DFT-PBEsol predicts that LuAlO3 in Imma has a unit-cell volume of 198.6 Å³, a number of atoms in the cell of 20 and a volume per atom of 9.930 Å³.